DFT results

r2SCAN+rVV10 run on Cs₃BP₂ (C2/c, #15) (remark: without LO-TO splitting) finished: ω_max(Γ) = 1138 cm^-1